Simulation summary

cubic CoCu4Sn (space group No. 216) by HSE06 (remark: not the ground state; doubtful) => magnetic moment per formula unit 1.96 μB
tetragonal HfCrPt6 (space group No. 123) by WC (remark: another spin order may be lower) => magnetic moment per formula unit 2.89 μB